{"compound": "tetragonal BaAg4Te3", "space_group": "No. 123", "method": "r2SCAN+rVV10", "ε(0)": 24.5}
{"compound": "SnSe grown in a hydrogen ambient (10^−2.5 bar, 700 °C, anion share 1) with Na at a doping level of 10^19.9 cm⁻³ and given a post-growth anneal at 275 °C", "method": "r2SCAN", "log₁₀ of the valence-band hole concentration in cm⁻³": 20.43, "acceptor transition level relative to the VBM [eV]": 0.00104, "log₁₀(compensating charge density/cm⁻³)": 16, "supersaturation expressed as a chemical potential difference [eV]": -0.245}
{"compound": "cubic TaW3", "space_group": "No. 221", "method": "r²SCAN", "electronic density of states near the Fermi level (within about 0.2 eV) [states/eV per atom]": 1.289, "Fermi velocity averaged over the Fermi surface [10⁵ m/s]": 3.622, "intraband plasma frequency ωp (isotropic average) [eV]": 6.788, "(ρλ)_avg over directions [10⁻¹⁶ Ω m²]": 5.565}
{"compound": "hexagonal BN", "space_group": "No. 187", "system": "free-standing 2D crystal, N = 3 layers", "method": "rev-vdW-DF2", "energy of cleavage [J/m²]": 0.38}
{"compound": "rhombohedral Y2O2BrCl", "space_group": "No. 160", "method": "r²SCAN", "atomic volume [Å³/atom]": 20.7}
{"compound": "cubic Mn2CrN4", "space_group": "No. 227", "method": "r²SCAN", "largest site-resolved magnetic moment [μ_B]": 2.84, "saturation magnetisation μ_0M_s [T]": 1.36, "modulus of the electron spin polarization P(EF) [%]": 85, "min(E_non-FM) − EFM [meV per magnetic atom]": 37.5}
{"compound": "tetragonal Sr4Fe3CrO8", "space_group": "No. 123", "system": "transition: Curie", "method": "r2SCAN linear response", "Weiss temperature from linear-response exchange parameters [K]": -263}
{"compound": "orthorhombic NaAcO2", "space_group": "No. 62", "method": "r²SCAN", "ΔHf [eV atom⁻¹]": -2.78}
{"compound": "Tl2SBr6", "space_group": "Fm-3m", "method": "r2SCAN+rVV10", "ΔHf [eV atom⁻¹]": -0.45}
{"compound": "tetragonal NbSiC2", "space_group": "No. 115", "method": "r²SCAN", "atomic volume [Å³/atom]": 12.4}
{"compound": "YI3", "space_group": "R-3", "method": "HSE06", "calculated electronic band gap [eV]": 3.79}
{"compound": "orthorhombic GaSBr", "space_group": "No. 59", "method": "rVV10", "atomic volume [Å³/atom]": 23.6}
{"compound": "monoclinic HgMn3O6", "space_group": "No. 10", "method": "r2SCAN+U", "net magnetization [Bohr magnetons per atom]": 0.00}
{"compound": "cristobalite-like GeSe2", "space_group": "No. 122", "method": "GGA-PBEsol", "direction-averaged hole mass mh (harmonic mean) [mₑ]": 0.382}
{"compound": "orthorhombic BaMgI4", "space_group": "No. 62", "method": "r2SCAN+rVV10", "atomic volume [Å³/atom]": 45.0}
{"compound": "portlandite (Ca(OH)2)", "method": "r2SCAN+U, scaled to measurement", "Eem(Mn²⁺) from r²SCAN+U [eV]": 1.72}
{"compound": "WMo3", "space_group": "P2/m", "system": "-3% biaxial strain in the (001) plane", "method": "EAM (force field)", "total energy per atom referenced to zero strain [meV/atom]": 44.70, "average of the two in-plane principal stresses (tension taken as positive) [GPa]": -15.48}
{"compound": "hexagonal CaNi3B2", "space_group": "No. 191", "method": "r²SCAN", "crystal density [g/cm³]": 6.03, "E_coh [eV atom⁻¹]": 5.09, "DOS(EF) [per eV per atom]": 0.42}
{"compound": "tetragonal MnFe2O4", "space_group": "No. 82", "expt.": "MnFe2O4 (spinel, Fd-3m): density 5 g/cm³ (X-ray density)", "method": "r2SCAN+U", "crystal density [g/cm³]": 3.93, "energy relative to competing phases [meV/atom]": 150}
{"compound": "rhombohedral Li2In3", "space_group": "No. 166", "method": "r²SCAN", "crystal density [g/cm³]": 5.39, "energy relative to competing phases [meV/atom]": 104, "E_coh [eV atom⁻¹]": 2.29, "DOS(EF) [per eV per atom]": 0.29}
{"compound": "tetragonal AcFe2Ge2", "space_group": "No. 139", "method": "r²SCAN", "crystal density [g/cm³]": 8.20, "E_coh [eV atom⁻¹]": 4.49, "DOS(EF) [per eV per atom]": 0.534}
{"compound": "AgVO3", "space_group": "Fd-3m", "system": "on the lattice of AgSbO3", "method": "r²SCAN", "bulk modulus [GPa]": 92}
{"compound": "cubic AgCuAl", "space_group": "No. 216", "method": "GGA-PBE", "ΔHf [eV atom⁻¹]": 0.09}
{"compound": "CsCl-type MgAu", "system": "uniaxial strain ε = -2.4% along [001]", "method": "GGA-PBEsol", "remark": "without LO-TO splitting", "maximum zone-center phonon frequency (no LO-TO splitting) [cm⁻¹]": 207}
{"compound": "cubic V2ReTc", "space_group": "No. 225", "system": "(110) slab", "method": "r2SCAN+rVV10", "work function [eV]": 4.90}
{"compound": "cubic Ca3GeAs", "space_group": "No. 221", "method": "r²SCAN", "electronic density of states near the Fermi level (within about 0.2 eV) [states/eV per atom]": 0.889, "Voigt–Reuss–Hill shear modulus [GPa]": 21.31, "E_Hill [GPa]": 53.23, "C11 [GPa]": 85.54, "C12 [GPa]": 10.23, "C44 [GPa]": 14.28}
{"compound": "tetragonal Li2CaMg2Cd5", "space_group": "No. 123", "method": "r²SCAN", "ΔHf [eV atom⁻¹]": -0.21}
{"compound": "orthorhombic CsCuZrSe3", "space_group": "No. 63", "method": "r2SCAN+rVV10", "crystal density [g/cm³]": 5.50, "energy relative to competing phases [meV/atom]": -87, "E_coh [eV atom⁻¹]": 4.50}
{"compound": "white tin (Sn)", "system": "+4.5% biaxial strain parallel to (001)", "expt.": "unstrained Sn (I41/amd): electron–phonon coupling constant 0.6 (by McMillan's formula); unstrained Sn (tetragonal, I41/amd): resistivity 13.3 μΩ cm (along c, 298 K); unstrained Sn (β, I41/amd): resistivity 9.9 μΩ cm (single crystal, in the basal plane, 298 K)", "method": "GGA-PBEsol", "lowest optical phonon frequency at Γ (imaginary shown as negative) [cm⁻¹]": 31.18, "ρph(300 K) in the ab plane [micro-ohm cm]": 13.06, "phonon contribution to the c-axis resistivity at 300 K [micro-ohm cm]": 15.56, "electron-phonon coupling constant λ": 1.037, "electron MFP at 300 K [nm]": 6.287}
{"compound": "orthorhombic Pd2B", "space_group": "No. 58", "method": "r2SCAN+rVV10", "charge-current spin polarization Pj (majority spin positive) [%]": 0.0, "vF (rms) [10⁵ m/s]": 8.11, "minimum directional plasma frequency [eV]": 4.19, "resistivity × mean free path (ρλ) [10⁻¹⁶ Ω m²]": 12.1, "resistivity–mean free path product along the most favorable axis [10⁻¹⁶ Ω m²]": 7.8, "resistivity × electron MFP, worst axis [10⁻¹⁶ Ω m²]": 22.7}
{"compound": "monoclinic KAsSeS", "space_group": "No. 8", "method": "r²SCAN", "ΔHf [eV atom⁻¹]": -0.72}
{"compound": "tetragonal Ta2O5", "space_group": "No. 141", "method": "r²SCAN", "remark": "without LO-TO splitting", "maximum zone-center phonon frequency (no LO-TO splitting) [cm⁻¹]": 997}